V$_{2}$NiGa (No. 123); r²SCAN (remark: The state that began with all its spins parallel has lost its moments, and lies 42 meV per spin above this order in r2SCAN, which is far less than parallel spins do in the model. So its spins don't follow the model, and none of these values can be relied on); mean-field ordering temperature 581 K; Weiss constant θ -574 K; magnon bandwidth W 252 meV
Sc$_{3}$Si$_{2}$ (No. 127); r²SCAN; mean-field ordering temperature 54 K; Weiss constant θ 52 K; magnon bandwidth W 211 meV
K2MnS2 (Ibam); r²SCAN; mean-field ordering temperature 863 K; Weiss constant θ -891 K
barium cuprate (No. 63); r²SCAN; mean-field ordering temperature 448 K; Weiss constant θ -352 K
SrV$_{2}$O(PO$_{4}$)$_{2}$ (No. 62); r2SCAN+U; mean-field ordering temperature 112 K; Weiss constant θ 109 K; magnon bandwidth W 49 meV; quadratic spin-wave dispersion coefficient 7.3 meV Å²; micromagnetic exchange constant 0.07 pJ/m
C16H12MnN8 (C2/c); r2SCAN+rVV10; mean-field ordering temperature 9.6 K; Weiss constant θ -9.6 K; magnon bandwidth W 0.99 meV; maximum magnon velocity 1.1 km s⁻¹
MoCoNi$_{2}$ (No. 119); r²SCAN; mean-field ordering temperature 135 K; Weiss constant θ -197 K; magnon bandwidth W 151 meV
Ti2PdPt (P4/mmm); r²SCAN; mean-field ordering temperature 346 K; magnon bandwidth W 624 meV